Calculated properties

compound & space group & case & theory & remark & result & lab value \\
\hline
BaFeSi4O10 & P4/ncc & - & r²SCAN+U & - & shortest Si–O distance 1.59 Å; shortest Fe–O distance 2.00 Å; shortest Ba–O distance 2.73 Å & - \\
SrI2 & Pnma & - & r²SCAN + SOC & - & Eg (r2SCAN+SOC) 3.99 eV & - \\
Cr3Ga & Fm-3m & - & r²SCAN & - & volume-normalized absorption cross section of a small nanosphere in water (400–700 nm) 9.7 μm²/μm³; volume-normalized absorption cross section of a small nanosphere in water (700–1350 nm) 4.5 μm²/μm³ & - \\
YNi2Ir3 & P6/mmm & - & r²SCAN & - & unscreened plasma energy of the conduction electrons 4.94 eV; minimum unscreened ħω_p over polarizations 4.37 eV; lowest plasmon energy 15.07 eV; −ε′/ε″ (633 nm) 0.42; percentage of solar radiation absorbed by an opaque slab 31 %; daylight transmittance of a 10 nm film 16 % & - \\
Ag3Sn & Fm-3m & - & PBEsol & - & enthalpy of formation 0.0 eV per atom & Ag3Sn (Pmmn): formation enthalpy = -16.8 kJ/mol (298 K) \\
8H-ZnS & P6_3mc & Zn_S defect, 2b position, (x, y, z) = (1/3, 2/3, 0.22), growth chemical potentials giving the defect its lowest E_form & r²SCAN with HSE06 band edges & - & formation energy (EF = Eg/2) 2.84 eV & - \\
PdP2 & Pa-3 & - & r²SCAN & - & calculated band gap Eg 0.2 eV & PdP2 (C2/c): band gap = 0.65 eV \\
Pb4H6Cl10Si4 & P-1 & P = 3 GPa & r²SCAN+D3(BJ) & - & calculated min. direct gap 1.943 eV & - \\
Mg3HgZn2Te6 & P3m1 & - & rSCAN & doubtful: it includes the strain energy of another functional's geometry & enthalpy of formation -0.7 eV per atom & - \\
Y4Ir2Cu & R-3m & - & r²SCAN & - & ωp 4.26 eV; √⟨v_F²⟩ 4.89 ×10⁵ m/s; product of resistivity and mean free path 13.9 ×10⁻¹⁶ Ω m²; minimum plasma frequency 4.00 eV; largest intraband plasma frequency 4.38 eV; ρ0λ along the best axis 13.3 ×10⁻¹⁶ Ω m² & - \\
Rb2CrF6 & Fm-3m & - & r²SCAN+U & - & enthalpy of formation -3.0 eV per atom & - \\
Cu3MoO3F3 & R3 & - & r²SCAN shifted to the HSE06 gap & - & long-wavelength index of refraction 2.73; high-frequency dielectric constant 7.46; refractive index at 589 nm 4.06; optical anisotropy Δn in the long-wavelength limit 0.610; optical anisotropy Δn (589 nm) 1.174; direct-transition absorption onset at α = 1 × 10⁴ cm⁻¹ 1.92 eV & - \\